DFT results

According to HSE06 hybrid DFT, tetragonal Rb₂NbSeCl₅ [I4mm, #107] has a calculated band gap Eg of 2.56 eV.

According to HSE06 hybrid DFT, cubic Cs₃(NH₃)₄H₃ [I4̄3d, #220] has a calculated band gap Eg of 5.23 eV.